Calculated properties

Mn2TiS6(0001) (P-3m1) (top layer S, then Ti, from the bulk band edges) was studied in HSE, where its surface electron affinity χ equals 5.58 eV.
A two-dimensional structure of 6H-PbI2 (layer count 1) was studied in r2SCAN+D3(BJ), where its surface electron affinity χ equals 3.68 eV.
beta-Sn2P2O7(010) (top layer half a layer of O, then Sn, from the bulk band edges) was studied in HSE, where its surface electron affinity χ equals 3.04 eV.
Within r2SCAN+rVV10, the (100) surface of Mg2CdSeS2 (Cmc21) (ending in MgS over MgS, from the bulk band edges) is found to have a surface electron affinity χ of 3.66 eV.
Within HSE, olivine-type Ca2SiSe4(100) (top layer Ca, then 2 Se, from the bulk band edges) is found to have a surface electron affinity χ of 0.34 eV.
Within r²SCAN, double perovskite Ca2AlTaO6(001) (top layer 2 O, then AlTa, from the bulk band edges) is found to have a surface electron affinity χ of 1.92 eV.
Within N12, ordered Sr0.5Ca0.5Te2(100) (P4/nbm) (13.7 Å thick film) is found to have a surface electron affinity χ of 3.50 eV.
Within r2SCAN+U, the (101) surface of CaFe2O4 (Pnma) (ending in O (out of FeO) over O, Fe (out of FeO) and Ca, from the bulk band edges) is found to have a surface electron affinity χ of 4.68 eV.
Within HSE, the (110) surface of BaTe2O6 (Cmcm) (ending in O (out of BaO) over Te, 2 O, Ba (out of BaO) and 2 O, from the bulk band edges) is found to have a surface electron affinity χ of 3.19 eV.
Within r²SCAN, the (001) surface of InI2 (Pnna) (16.6 Å film) is found to have a surface electron affinity χ of 4.11 eV.
Within WC, ZnO(110) (I4/m) (11.6 Å thick film) is found to have a surface electron affinity χ of 4.41 eV. In experiments on ZnO (P63mc), the surface electron affinity is 4.3 eV (quoted as conduction band energy).
The (130) surface plane of AgSnO(PO4) (C2/c) (top layer 2 O, then 2 O and O, from the bulk band edges) was studied in r²SCAN, where its surface electron affinity χ equals 4.62 eV.